| Compound | Space group | Theory | Result |
|---|---|---|---|
| SnSc3 | Pm-3m, cubic | DFT-LDA | unit cell volume 84.12 Å³; number of atoms in the cell 4 |
| BiNaGe2P4 | I-4, tetragonal | GGA-PBE | conventional cell volume (Z = 2) 385.7 Å³; volume per atom 24.11 Å³ |
| Ga2AlN3 | Cmc2_1, orthorhombic | PET-OMat-S+D3(BJ) (machine-learned potential) | unit-cell volume (24 atoms) 267.1 Å³ |
| Al4InSbAs4 | R3m, rhombohedral | PET-OMAD-S (machine-learned potential) | volume of the unit cell (hexagonal axes) 753.5 Å³; number of formula units Z 3; volume per atom 25.12 Å³ |